DFT results

[LDA] Sn2AuPd3 (space group P-3m1, no. 164): volume of the conventional unit cell = 99.97 Å³, number of formula units Z = 1